Calculated properties

| compound | symmetry | theory | hyperbolic bandwidth [eV] | average interband contribution to Im(ε) in the 800–2500 nm range |
|---|---|---|---|---|
| Sr2NiAgAs4 | Amm2, No. 38 | r²SCAN | 0.44 | 20 |
| La2Sn5Ge | I4mm, No. 107 | r²SCAN | 0.00 | 76 |
| Ca3Mg2In3 | Immm, No. 71 | r²SCAN | 0.00 | 39 |
| LaYPdAg | Amm2 | r²SCAN | 0.00 | 34 |
| Ca3LaIr8 | P3m1 | r²SCAN | 0.00 | 45 |
| LaPdGa5 | P4/mmm | r²SCAN | 0.00 | 35 |
| Ca2Au3GaAl4 | P-4m2, No. 115 | r²SCAN | 0.00 | 31 |
| MgZn17In | R3m, No. 160 | r²SCAN | 0.00 | 93 |
| Sr2IrCu3Sn4 | P-4m2 | r²SCAN | 0.00 | 37 |
| TbZn3 | Pnma, No. 62 | r²SCAN | 0.00 | 39 |
| ScPd2Ga | P63/mmc, No. 194 | r²SCAN | 0.00 | 27 |
| Sc2RuGaC | P4/mmm, No. 123 | r²SCAN | 0.00 | 16 |
| Mg2ZrCu9 | R-3m, No. 166 | r²SCAN | 0.00 | 58 |
| MgNiRh2C | P4/mmm, No. 123 | r²SCAN | 0.00 | 43 |
| La4Ag2N | I4/mmm, No. 139 | r²SCAN | 0.00 | 24 |
| LaYPd4Si4 | P4/mmm, No. 123 | r²SCAN | 0.00 | 28 |
| Sc8As3Se4S | R-3m | r²SCAN | 0.00 | 7.6 |
| Ba2Au3GaSn4 | P-4m2, No. 115 | r²SCAN | 0.00 | 30 |
| BaCa2Ag2 | Cmc21 | r²SCAN | 0.00 | 37 |
| TiIrZn2 | Pmmn, No. 59 | r²SCAN | 0.04 | 25 |
| In5Sn7 | Pmm2, No. 25 | r²SCAN | 0.00 | 82 |
| Mg5TiPt6 | Immm | r²SCAN | 0.00 | 42 |
| BaLaAg2 | P21/m | r²SCAN | 0.00 | 33 |
| La3Pd4Cu4 | Immm, No. 71 | r²SCAN | 0.00 | 36 |
| Sc2PtZn | P4/mmm | r²SCAN | 0.00 | 27 |
| Ag2CuS2 | Immm, No. 71 | r²SCAN | 0.37 | 2.9 |
| SrPd2Bi2 | P21/m, No. 11 | r²SCAN+rVV10 | 0.00 | 34 |
| Y4RuPd3 | P4/mmm, No. 123 | r²SCAN | 0.00 | 30 |
| SmZn3 | Pnma, No. 62 | r²SCAN | 0.00 | 39 |
| Ca2IrZn3Ge4 | P-4m2 | r²SCAN | 0.00 | 34 |
| ZnAl14Si | Amm2, No. 38 | r²SCAN | 0.00 | 115 |
| LaPd4In6 | P-6m2, No. 187 | r²SCAN | 0.00 | 50 |